Computed values

corundum-type V₂O₃; TASK; net magnetization 0.80 μ_B/atom
rhombohedral FeLaO₃ [R-3c]; hybrid DFT (HSE06); net magnetization 0.00 μ_B/atom [measured: FeLaO3 (orthorhombic perovskite, Pnma): saturation moment per atom = 0.0088 μB (single crystal, in a saturating field, weak ferromagnetic moment of canted antiferromagnet, bulk)]
beta-SeO₂; HSE06+D3; net magnetization 0.00 μ_B/atom
tetragonal AuCoLaGe₂ [I-4m2]; DFT (r2SCAN); net magnetization 0.34 μ_B/atom
cubic Al₃Tl₄Ge₃O₁₂F [P-43n]; DFT (r2SCAN); net magnetization 0.00 μ_B/atom
triclinic SnZnHgCuLi₃SiS₈ [P1]; DFT (r2SCAN); net magnetization 0.00 μ_B/atom
monoclinic MnPtTe₄ [P2/m]; N12 (remark: not the ground state); net magnetization 0.47 μ_B/atom
monoclinic Au₂PdTi₂ [C2/m]; DFT (r2SCAN); net magnetization 0.00 μ_B/atom